DFT results

r²SCAN predicts that Rh4GaGe3 (R3) has a plasma frequency of 2.94 eV, a rms Fermi velocity of 2.77 ×10⁵ m/s, a resistivity times mean free path of 16.6 ×10⁻¹⁶ Ω m², a lowest plasma frequency of 2.92 eV, a highest plasma frequency of 2.96 eV and a resistivity times mean free path along best axis of 16.2 ×10⁻¹⁶ Ω m².

HSE predicts that YTiNi4Ga2 (P-6m2) (on the lattice of YScNi4Ga2) has a calculated band gap of 0.00 eV.